First-principles data

| compound | space group | case | theory | remark | result | measured |
|---|---|---|---|---|---|---|
| Sr$_2$Ir$_3$PdSn$_4$ | P$\bar{4}$m2, #115 | - | DFT-r2SCAN | - | color coordinate L* 79; colour parameter a* -1; b* 10; chroma (C*$_{ab}$) 10 | - |
| LaAu$_5$Ga$_2$ | Immm, #71 | - | DFT-r2SCAN | - | maximum ρλ over the transport axes 20.9 ×10⁻¹⁶ Ω m² | - |
| BaAsS$_3$ | P2$_1$/c, #14 | - | r²SCAN+rVV10 | - | elastic constant C$_{44}$ 20.7 GPa; elastic constant C$_{55}$ 19.5 GPa; elastic constant C$_{66}$ 12.3 GPa; elastic constant C$_{15}$ -3.4 GPa; elastic constant C$_{25}$ 0.1 GPa; elastic constant C$_{35}$ -0.4 GPa | - |
| beta-LaYbS$_3$ | - | - | DFT-r2SCAN | - | average Bader volume per La atom 20.7 Å3; average Bader volume per Yb atom 14.3 Å3; average Bader volume per S atom 28.2 Å3 | - |
| MgSc$_2$TiS$_6$ | R$\bar{3}$, #148 | - | DFT-r2SCAN | - | density 2.86 g cm⁻³; formation energy ΔE$_{cp}$ relative to the most competing phases 43 meV atom⁻¹; atomisation energy per atom 5.05 eV per atom | - |
| AgCd$_2$AlSe$_4$ | I$\bar{4}$2m, #121 | pair of Ag_Cd and Cd_Ag antisite defects, charge: 0 | r²SCAN+rVV10 | - | formation energy of a pair of neighbouring anti-site defects 0.32 eV | - |
| LaPd$_4$Al | Cmmm, #65 | - | r²SCAN-L | - | mean atomic volume 18 Å³ per atom | - |
| K2CdP2O7 | C2/c | holes | r²SCAN with spin–orbit coupling | - | absolute Seebeck coefficient S(T = 300 K) at doping level N = 1e+18 cm⁻³ 632 μV K⁻¹; absolute Seebeck coefficient S(T = 300 K) at doping level N = 1e+19 cm⁻³ 435 μV K⁻¹; absolute Seebeck coefficient S(T = 300 K) at doping level N = 1e+20 cm⁻³ 247 μV K⁻¹; absolute Seebeck coefficient S(T = 300 K) at doping level N = 1e+21 cm⁻³ 110 μV K⁻¹ | - |
| Sr$_2$Pd$_3$GaSn$_4$ | P$\bar{4}$m2, #115 | - | DFT-r2SCAN | - | first-neighbor distance r(Pd–Sn) 2.65 Å; first-neighbor distance r(Ga–Sn) 2.75 Å; first-neighbor distance r(Sr–Sn) 3.47 Å | - |
| V3SeI3Br4 | P1 | - | r²SCAN+U+rVV10 | - | hole effective mass parallel to the layers 1.1 mₑ; effective hole mass for density of states calculations 3.1 mₑ; VB effective density of states at room temperature 1.4e+20 cm⁻³; spacing between the uppermost valence band and the next one of like spin 0.10 eV; splitting between the highest spin-up and highest spin-down valence states 0.16 eV | - |
| LaY2PuS4 | P2/m | - | DFT-r2SCAN | - | calculated energy gap 0.0 eV | - |
| Sr$_2$Pd$_6$P | C2/m, #12 | - | DFT-r2SCAN | - | imaginary part of the interband dielectric function at 3 eV 11; imaginary part of the interband dielectric function at 5 eV 5.4 | - |
| lanthanum gadolinium oxide | Pnma, #62 | site: Gd | r²SCAN+U, at the ground state's structure | - | predicted Ce³⁺ 5d level position below the host CBM 0.60 eV | - |
| Ca$_5$Al$_9$ | R$\bar{3}$m, #166 | - | DFT-r2SCAN | - | electron–phonon coupling constant times mean square phonon energy in r2SCAN 225 meV²; α²F-weighted log-average phonon energy from r2SCAN 23.0 meV | - |
| La$_4$RhSn | P2$_1$/m, #11 | Sn-119 Mossbauer data | DFT-r2SCAN | - | isomeric shift of Sn referred to CaSnO$_3$ or SnO$_2$ 1.93 mm/s | - |
| BaLa | P4/nmm | - | DFT-r2SCAN | - | color coordinate L* 81; colour parameter a* 1; b* 0.00; chroma (C*$_{ab}$) 1 | - |
| double perovskite Ba$_2$ScNbO$_6$ | - | at 600 K | DFT-r2SCAN | - | ω at 50% κ$_{ph}$ accumulation (100 nm grains) 126 cm^-1; ω at 90% κ$_{ph}$ accumulation (100 nm grains) 315 cm^-1 | - |
| BSF | Pca2$_1$, #29 | no spin | r²SCAN+rVV10 | - | calculated energy gap 4.9 eV | - |
| KSb(PO$_4$)$_2$ | R$\bar{3}$, #148 | - | DFT-r2SCAN | - | hole eff. mass (ab plane) 5.4 mₑ; m$_h$* along c 2.2 mₑ | - |
| Ta9NbO25 | I-4 | - | DFT-r2SCAN | - | frequency of the strongest Raman-active phonon 102 cm^-1; percent area of the most intense Raman band 15; scattering efficiency of the strongest Raman-active phonon 250 ×10⁻⁹ per cm per sr; Raman efficiency summed over all modes 1700 ×10⁻⁹ per cm per sr; isotropic average of the electronic dielectric tensor 4.66 | - |
| Fe3Rh4Zn | R-3m | - | DFT-r2SCAN | - | Zn atomic magnetic moment μ(Zn) -0.03 Bohr magnetons | - |
| holmium pentaphosphide | P2$_1$/m, #11 | hole-type charge carriers | r²SCAN with spin–orbit coupling | The undoped crystal's own electrons and holes change the coefficient by 10 μV/K or more up to 10¹⁹ per cm³ at 600 K and up to 10²⁰ at 900 K, and the second set's often at heavier doping and lower temperature too. Those values, of which some even have their sign reversed, hang on the gap, and on giving electrons and holes the same relaxation time. r2SCAN usually makes a gap too narrow. In the DFT code and without spin-orbit coupling, HSE06 gives these bands a gap of 0.67 eV | absolute Seebeck coefficient S(T = 900 K) at doping level N = 1e+18 cm⁻³ -100 μV K⁻¹; absolute Seebeck coefficient S(T = 900 K) at doping level N = 1e+19 cm⁻³ 0 μV K⁻¹; absolute Seebeck coefficient S(T = 900 K) at doping level N = 1e+20 cm⁻³ 240 μV K⁻¹; absolute Seebeck coefficient S(T = 900 K) at doping level N = 1e+21 cm⁻³ 123 μV K⁻¹ | - |
| gold(111)/single-layer germanium selenide junction | - | - | r²SCAN+rVV10 | - | ideal work of separation (unrelaxed) 0.933 J/m^2; equilibrium interlayer distance d$_{eq}$ 2.74 Å; contact work function 5.27 eV; vacuum level shift on adding the 2D layer -0.626 eV | - |
| Al2B | P-3m1 | - | DFT (LDA) | - | density 2.90 g cm⁻³; formation energy ΔE$_{cp}$ relative to the most competing phases 38 meV atom⁻¹; density of states at the Fermi level 0.26 per eV per atom | - |
| MgLuZn | P-62m | - | vdW-DF-cx | - | electronic density of states near the Fermi level (within about 0.2 eV) 0.655 states/eV per atom | - |
| sulvanite-type Cu3TaS4 | P-43m | - | Boltzmann equation in r²SCAN | - | wave-like tunneling fraction of the lattice thermal conductivity at room temperature from the Boltzmann transport equation with r2SCAN 1.91 %; ratio of largest to smallest principal lattice thermal conductivity at room temperature from the phonon Boltzmann equation at the r²SCAN level 1.00; 300 K lattice thermal conductivity (LTC) in the lowest-κ direction from r2SCAN Boltzmann transport calculations 4.93 W/(m·K); average phonon linewidth-to-frequency ratio at room temperature from the Boltzmann transport equation with r2SCAN 2.38 %; orientationally averaged κ$_{lat}$ at room temperature from r2SCAN 4.93 W/(m·K) | - |
| Y$_2$Ni$_3$ZnSn$_4$ | P$\bar{4}$m2, #115 | - | DFT-r2SCAN | - | occupation n_5s per Sn atom 1.4; band center ε_5s − E$_F$ of occupied Sn states -8.11 eV; occupation n_5p per Sn atom 3.1; band center ε_5p − E$_F$ of occupied Sn states -3.34 eV | - |
| MgZr$_2$O$_5$ | Cmcm, #63 | - | DFT-r2SCAN | - | calculated energy gap 4.9 eV | - |
| CsSmZnTe$_3$ | Cmcm, #63 | - | r²SCAN+rVV10 | - | 1D u$_{rms}$(Cs) at 298 K 0.162 Å; 1D u$_{rms}$(Sm) at 298 K 0.118 Å; 1D u$_{rms}$(Zn) at 298 K 0.136 Å; 1D u$_{rms}$(Te) at 298 K 0.118 Å | - |
| Ba$_3$CrS$_5$ | P6$_3$/mcm, #193 | - | r²SCAN+rVV10 | - | first-neighbor distance r(Cr–S) 2.46 Å; d$_{NN}$(S–S) 3.03 Å; first-neighbor distance r(Ba–S) 3.04 Å | - |
| Rb$_8$ThMo$_6$O$_{24}$ | C2/c, #15 | - | DFT-r2SCAN | - | E$_{hull}$ 0.0 meV atom⁻¹; atomisation energy per atom 5.34 eV per atom; density 4.39 g cm⁻³; ΔE$_f$ with SOC -2.418 eV per atom | Rb8ThMo6O24 (monoclinic): density 4.41 g/cm³ (single crystal) |
| RhCu$_2$Al$_4$ | Cmmm, #65 | neutral Cu-on-Rh antisite defect, 42-atom cell, from the pure elements | rev-vdW-DF2 | doubtful: it includes the strain energy of another functional's geometry | formation enthalpy 2.0 eV | - |